Simulation summary

Mg2Ni3Ga (space group P63/mmc, No. 194)
functional: r²SCAN
density: 6.04 g/cm³
atomization energy per atom: 3.69 eV atom⁻¹
total DOS at the Fermi energy: 0.45 per eV per atom